DFT results

* Sr2CaSe3 in Immm: r2SCAN+rVV10 (remark: without LO-TO splitting) highest Γ-point phonon frequency 193 1/cm
* tetragonal CHN in I4mm: HSE06+D3 (remark: without LO-TO splitting) highest Γ-point phonon frequency 3207 1/cm
* SnCl3 in C2/m, at 8 GPa: PET-OMAD-S+D3(BJ) (machine-learned potential) (remark: doubtful: the cells may differ in a second way, such as a distortion that only some of them made, so their differences needn't come from the stated change; without LO-TO splitting) highest Γ-point phonon frequency 385 1/cm
* In2AlN3 in P3m1: GGA-PBEsol (remark: without LO-TO splitting) highest Γ-point phonon frequency 734 1/cm
* VNi in Pm-3m: r²SCAN (remark: doubtful; without LO-TO splitting) highest Γ-point phonon frequency 242 1/cm
* Ga4BSb5 in Imm2: GGA-PBEsol (remark: without LO-TO splitting) highest Γ-point phonon frequency 529 1/cm
* CuVO4 in Imma: r2SCAN+rVV10 (remark: without LO-TO splitting) highest Γ-point phonon frequency 909 1/cm
* TiNi2Cu in Pmmn: r²SCAN (remark: without LO-TO splitting) highest Γ-point phonon frequency 290 1/cm
* AlGa2PAs2 in I-4m2, +2% uniaxial strain along [100]: GGA-PBEsol (remark: without LO-TO splitting) highest Γ-point phonon frequency 380 1/cm
* YPtPO in P4/nmm: SevenNet-0 (machine-learned potential) (remark: doubtful: it relaxed to a cell whose proportions differ from the given one's by over 8%; without LO-TO splitting) highest Γ-point phonon frequency 430 1/cm
* Na3AgO2 in Ibam: r²SCAN (remark: without LO-TO splitting) highest Γ-point phonon frequency 484 1/cm
* BaSnSb2O8 in C2/m: MACE-MPA-0 (machine-learned potential) (remark: without LO-TO splitting) highest Γ-point phonon frequency 768 1/cm
* L12 TiPt3 in Pm-3m, -2% uniaxial strain along [111]: HSE (remark: without LO-TO splitting) highest Γ-point phonon frequency 185 1/cm
* Sr2Mn2OTe2F2 in I4/mmm, -1.5% uniaxial strain along [110], other dimensions held: GGA-PBEsol (remark: without LO-TO splitting) highest Γ-point phonon frequency 362 1/cm
* Ta4AlC3 MAX phase: revTPSS (remark: without LO-TO splitting) highest Γ-point phonon frequency 727 1/cm [experiment: highest zone-centre phonon 685 cm⁻¹ (α, highest Raman-active mode, E1g, Raman spectroscopy)]
* CaLaNi2Si4 in Amm2: r²SCAN (remark: without LO-TO splitting) highest Γ-point phonon frequency 389 1/cm